With r2SCAN, we obtain for Al6 La1 Ni1 (P4/mmm) an elastic constant C11 of 180 GPa, an elastic constant C12 of 29.0 GPa, an elastic constant C13 of 58.4 GPa, an elastic constant C33 of 167 GPa, an elastic constant C44 of 66.2 GPa and an elastic constant C66 of 58.6 GPa.
With r2SCAN, we obtain for Ba1 Ga1 Pd1 Zn2 (Imm2) an elastic constant C11 of 91.9 GPa, an elastic constant C12 of 33.5 GPa, an elastic constant C13 of 44.0 GPa, an elastic constant C22 of 98.4 GPa, an elastic constant C23 of 40.6 GPa and an elastic constant C33 of 53.9 GPa.
With r2SCAN, we obtain for O3 Pb1 Ti1 (P2₁/m) an elastic constant C46 of -4.9 GPa.
With r2SCAN, we obtain for Ag2ScAlO4 (P-3m1) an elastic constant C11 of 239 GPa, an elastic constant C12 of 84.4 GPa, an elastic constant C13 of 79.8 GPa, an elastic constant C33 of 428 GPa, an elastic constant C44 of 13.2 GPa and an elastic constant C14 of -1.7 GPa.
Calculations on Ag3 Ga2 Sr2 (Cmcm) with r2SCAN yield an elastic constant C11 of 77.7 GPa, an elastic constant C12 of 23.7 GPa, an elastic constant C13 of 42.0 GPa, an elastic constant C22 of 88.3 GPa, an elastic constant C23 of 32.3 GPa and an elastic constant C33 of 76.1 GPa.
With r2SCAN+rVV10, we obtain for ZrSn2F8 (C2/m) (remark: elastically unstable) an elastic constant C44 of 0.0 GPa, an elastic constant C55 of 14.8 GPa, an elastic constant C66 of -5.0 GPa, an elastic constant C15 of -3.5 GPa, an elastic constant C25 of 6.4 GPa and an elastic constant C35 of 2.5 GPa.
With r2SCAN, we obtain for Ca8 Ge1 Sn2 (C2/m) an elastic constant C46 of 1.6 GPa.
Calculations on TiV2Mo (Immm) with r2SCAN yield an elastic constant C44 of 86.5 GPa, an elastic constant C55 of 66.3 GPa and an elastic constant C66 of 39.6 GPa.
With r2SCAN, we obtain for B4 La1 Ni1 (I4/mmm) an elastic constant C11 of 347 GPa, an elastic constant C12 of 108 GPa, an elastic constant C13 of 71.0 GPa, an elastic constant C33 of 440 GPa, an elastic constant C44 of 139 GPa and an elastic constant C66 of 162 GPa.
Calculations on Ag7 Ga3 (C2/m) with r2SCAN yield an elastic constant C46 of 0.1 GPa.
Calculations on TiCl4 (P21/c) with r2SCAN+rVV10 yield an elastic constant C44 of 5.6 GPa, an elastic constant C55 of 5.5 GPa, an elastic constant C66 of 5.6 GPa, an elastic constant C15 of 0.3 GPa, an elastic constant C25 of -0.6 GPa and an elastic constant C35 of 0.1 GPa.
With r2SCAN, we obtain for CaLa2B10O19 (C2) an elastic constant C44 of 24.2 GPa, an elastic constant C55 of 59.8 GPa, an elastic constant C66 of 79.9 GPa, an elastic constant C15 of 17.1 GPa, an elastic constant C25 of 14.8 GPa and an elastic constant C35 of 29.7 GPa.
With r2SCAN+U, we obtain for Al1 B2 Fe1 O6 (R3̄) an elastic constant C11 of 466 GPa, an elastic constant C12 of 149 GPa, an elastic constant C13 of 108 GPa, an elastic constant C33 of 295 GPa, an elastic constant C44 of 101 GPa and an elastic constant C14 of 24.5 GPa.
Calculations on As1 Au2 Te1 (Cm) with r2SCAN+rVV10 yield an elastic constant C44 of 40.3 GPa, an elastic constant C55 of 24.9 GPa, an elastic constant C66 of 7.8 GPa, an elastic constant C15 of -1.5 GPa, an elastic constant C25 of 25.3 GPa and an elastic constant C35 of 5.0 GPa.
With r2SCAN+rVV10, we obtain for C₁₆H₁₄Cu₂I₂S₂ (P1̄) an elastic constant C45 of 0.2 GPa, an elastic constant C46 of -0.9 GPa and an elastic constant C56 of -2.2 GPa.
With r2SCAN, we obtain for AgCuCdSiS4 (I-4) an elastic constant C11 of 97.9 GPa, an elastic constant C12 of 66.7 GPa, an elastic constant C13 of 61.6 GPa, an elastic constant C33 of 85.5 GPa, an elastic constant C44 of 29.8 GPa and an elastic constant C66 of 32.0 GPa.